Calculated properties

the filling of voids (a learned potential's choice of filling) gives NaVF6 in Fm-3m (element: K) a moles of K atoms taken up per mole of host formula units of 1.